{"formula": "chromium tin oxide (CrSnO₂)", "sg": "P6₃/mmc", "xc": "r²SCAN+U", "DOS at EF with SOC [per eV per atom]": 0.09}
{"formula": "tin lead chloride (SnPbCl₄)", "sg": "P1̄", "xc": "PET-OMat-S (machine-learned potential)", "atomic volume [Å³/atom]": 31}
{"formula": "intermetallic YbAu₃", "sg": "Pmmn", "xc": "r²SCAN", "ħω_p [eV]": 3.25, "rms Fermi velocity ⟨v_F²⟩^(1/2) [×10⁵ m/s]": 2.26, "λ × ρ0 [×10⁻¹⁶ Ω m²]": 15.6, "min. plasma freq. [eV]": 3.21, "maximum plasma energy ħω_p [eV]": 3.28, "product of bulk resistivity and mean free path (ρ0λ) along the optimal axis [×10⁻¹⁶ Ω m²]": 15.4}
{"formula": "Ca3Mg2", "sg": "Fdd2", "xc": "r²SCAN", "Vzz(Mg) [×10²¹ V/m²]": 0.35, "EFG asymmetry (Mg)": 0.88, "magnitude of the Mg quadrupole coupling constant [MHz]": 1.70, "highest nuclear quadrupole resonance frequency of magnesium [MHz]": 0.458}
{"formula": "CsSrRuCl6", "sg": "P312", "xc": "r²SCAN+rVV10", "splitting between the top valence band and the next same-spin band [eV]": 0.01}
{"formula": "Ca₂BiSbO₆", "sg": "R3", "xc": "r²SCAN", "B/G": 2.31, "speed of longitudinal sound waves [km/s]": 5.71, "transverse elastic wave velocity vt [km/s]": 2.99, "Debye velocity [km/s]": 3.34, "characteristic Debye temperature Θ [K]": 411, "amorphous limit of the lattice thermal conductivity [W m⁻¹ K⁻¹]": 1.1}
{"formula": "La₂Pt₆BSb", "sg": "Cm", "xc": "r²SCAN", "atomic volume [Å³/atom]": 20}
{"formula": "magnesium chromium oxide (Mg₂Cr₃O₈)", "sg": "P1̄", "xc": "r²SCAN+U", "electron density-of-states effective mass [m_0]": 4.0, "effective conduction band density of states (300 K) [per cm³]": 2e+20, "separation between the lowest conduction band and the next one of the same spin [eV]": 0.05, "spin splitting between the conduction band edges [eV]": 1.60, "hole effective mass mh* [m_0]": 3.1, "DOS effective mass m*_DOS (holes) [m_0]": 2.7}